Within PBEsol, ordered Cd₀.₂₅Hg₀.₅Zn₀.₂₅S (P3m1) is found to have a G_Hill of 18.60 GPa, a modulus of elasticity (Hill average) of 50.80 GPa, an elastic modulus C11 of 84.66 GPa, an elastic modulus C12 of 50.63 GPa and an elastic modulus C13 of 46.58 GPa. ordered HgSe₀.₄Te₀.₆ (R3m) was studied in PET-MAD-S 1.6 (machine-learned potential), where its G_Hill equals 10.22 GPa, its modulus of elasticity (Hill average) equals 28.30 GPa, its elastic modulus C11 equals 60.63 GPa, its elastic modulus C12 equals 32.21 GPa, its elastic modulus C13 equals 28.18 GPa and its elastic modulus C33 equals 67.57 GPa. Within PET-OMat-S (machine-learned potential), Ta2VO6 (P42/mnm) (remark: not the ground state) is found to have a G_Hill of 76.15 GPa, a modulus of elasticity (Hill average) of 199.0 GPa, an elastic modulus C11 of 228.6 GPa, an elastic modulus C12 of 155.3 GPa, an elastic modulus C13 of 116.6 GPa and an elastic modulus C33 of 312.2 GPa. Rb₂NaNbO₄ (I4̄2m) was studied in PBEsol, where its G_Hill equals 4.85 GPa, its modulus of elasticity (Hill average) equals 13.89 GPa, its elastic modulus C11 equals 36.39 GPa, its elastic modulus C12 equals 26.61 GPa and its elastic modulus C13 equals 29.77 GPa. SrIr₄In₆ (I4̄2m) was studied in PET-OMat-S (machine-learned potential), where its G_Hill equals 29.56 GPa, its modulus of elasticity (Hill average) equals 80.40 GPa, its elastic modulus C11 equals 138.0 GPa, its elastic modulus C12 equals 66.32 GPa, its elastic modulus C13 equals 79.80 GPa and its elastic modulus C33 equals 135.0 GPa. SnSi4Ge5 (Imm2) was studied in PET-MAD-S 1.6 (machine-learned potential), where its G_Hill equals 42.91 GPa, its modulus of elasticity (Hill average) equals 107.4 GPa, its VRH Poisson's ratio equals 0.252, its calculated Vickers hardness (empirical relation) equals 6.479 GPa, its vL (polycrystal) equals 5.452 km/s and its S-wave velocity of the polycrystalline material equals 3.140 km/s. ordered Sc₀.₁₂₅Al₀.₇₅Ga₀.₁₂₅N (P3m1) was studied in SevenNet-0+D3(BJ) (machine-learned potential), where its G_Hill equals 87.97 GPa, its modulus of elasticity (Hill average) equals 229.8 GPa, its elastic modulus C11 equals 330.9 GPa, its elastic modulus C12 equals 149.6 GPa, its elastic modulus C13 equals 120.9 GPa and its elastic modulus C33 equals 335.8 GPa. Within PET-MAD-S 1.6 (machine-learned potential), NbMo₂C (Cmcm) is found to have a G_Hill of 98.75 GPa, a modulus of elasticity (Hill average) of 258.9 GPa, a VRH Poisson's ratio of 0.311, a vL (polycrystal) of 6.272 km/s, a S-wave velocity of the polycrystalline material of 3.285 km/s and a θD^el of 459.8 K.